DFT results

Formula; Symmetry; System; Functional; Reaction energy for formation from competing phases with the BEEF-vdW functional [meV atom⁻¹]
monoclinic calcium hafnium sulfide (CaHf₂S₄); No. 10; compare: mixture; BEEF-vdW against the same mixture; 47